Pm-3m ZrIr3(111) on P-3m1 HfS2(0001)
functional: r²SCAN+rVV10 with HSE06 band edges
remark: this method failed a lab check: a barrier's change between two metals on one substrate
n-type Schottky barrier height: 0.24 eV
p-type Schottky barrier height: 1.60 eV

K$_{4}$GeSe$_{4}$ [P$\bar{4}$3n, no. 218], Cr at the Ge position, 2a position with (x, y, z) = (0, 0, 0)
functional: r²SCAN+rVV10 with HSE06 band edges
zero-phonon line (ZPL) for hole capture at q = -1: 2.46 eV
reorganisation energy λ for hole capture by a centre of charge -1: 0.61 eV
⟨ħω⟩ (h⁺ capture, initial q = -1): 23 meV
Huang–Rhys factor (lower bound) for hole capture in the -1 charge state: 26.7
E$_{em}$ (radiative h⁺ capture, initial charge -1): 1.85 eV

Ta3Al2C [P4132], Hf substituting for Ta, 1 in 12
functional: DFT (LDA)
theoretical E$_{gap}$ (HOMO-LUMO): 0.000 eV

Cd$_{17}$Tl$_{2}$ [R$\bar{3}$m, no. 166]
functional: DFT (r2SCAN)
density ρ: 8.59 g/cm^3
formation energy ΔE$_{cp}$ relative to the most competing phases: 36 meV/atom
cohesive energy: 1.14 eV/atom
DOS at E$_{F}$: 0.32 per eV per atom

RbWO(P2O7) [P21/c]
functional: hybrid DFT (HSE06)
max. abs. magnetic moment per W atom (within atomic spheres): 0.34 Bohr magnetons

Sr$_{3}$Mg$_{4}$Ag$_{4}$ [Immm, no. 71]
functional: DFT (r2SCAN)
remark: metallic, and in good metals electrons carry most of the heat
bulk modulus divided by modulus of rigidity: 2.38
P-wave velocity V$_{P}$: 3.62 km/s
speed of sound (transverse waves): 1.88 km/s
average sound velocity: 2.10 km/s
Debye temperature (Θ$_{D}$): 210 K
κ$_{L}$,min: 0.46 W/m·K

K$_{4}$Mn$_{3}$Cl$_{10}$ [I4/mmm, no. 139]
functional: r²SCAN+U+rVV10
largest spin magnetic moment in an atom-centered sphere: 4.43 Bohr magnetons

Hf2InC MAX phase [P63/mmc]
functional: DFT (LDA)
unit-cell edge length a: 3.262 angstrom
c lattice constant: 14.553 angstrom
measured: a = 3.3, c = 14.73 Å (MAX phase)

chrome carbide (001) with an aluminum (100) overlayer
functional: r²SCAN+rVV10
W$_{sep}$: 3.89 J m⁻²
shortest nearest-neighbour distance across the interface: 2.13 angstrom
contact potential difference Φ(Al) − Φ(Cr$_{3}$C$_{2}$): -0.503 eV

Ag3Au12Sn [P4/mmm]
functional: DFT (r2SCAN)
resistivity–mean free path product along the worst axis: 12.1 ×10⁻¹⁶ Ω m²

SrAl$_{4}$O$_{7}$ [C2/c, no. 15]
functional: r²SCAN shifted to the HSE06 gap
refractive index at 589 nm in a direction 23° from the a axis: 1.60
RI at 589 nm (along b): 1.61
n(589 nm) at 39° from c: 1.62
measured: refractive index 1.614 (at 589 nm, least principal value)

Pr2SiO4Te [Pbcm], at 300 K
functional: DFT (r2SCAN)
frequency at 50% cumulative lattice thermal conductivity for 100 nm grains: 69 1/cm
frequency at 90% cumulative lattice thermal conductivity for 100 nm grains: 243 1/cm

Rb$_{2}$KTaSe$_{4}$ [I$\bar{4}$2m, no. 121]
functional: r²SCAN+rVV10
theoretical minimum direct band gap with spin-orbit coupling: 2.27 eV

InAl3Ga2N6 [Cm], +3% biaxial strain in the (001) plane
functional: DFT-PBEsol
strain-induced change in total energy: 24.18 meV/atom
⟨σ$_{∥}$⟩ (tension positive): 10.71 GPa

Sr$_{2}$Mg$_{2}$Bi$_{3}$ [C2/m, no. 12]
functional: r²SCAN+rVV10 shifted to the HSE06 gap
theoretical onset–gap separation (E$_{onset}$ − E$_{gap}$): 0.36 eV
photon energy at which the direct absorption coefficient reaches 10 μm⁻¹: 1.42 eV
589 nm absorption coefficient due to k-conserving transitions: 14 per μm
ideal solar cell efficiency for a 0.5 μm thick absorber with direct absorption only: 11.1 %

Sr$_{4}$Zn$_{3}$F$_{14}$ [P$\bar{6}$2m, no. 189]
functional: DFT (r2SCAN)
formation energy relative to the convex hull: 6 meV/atom
cohesive energy: 4.67 eV/atom
density ρ: 4.79 g/cm^3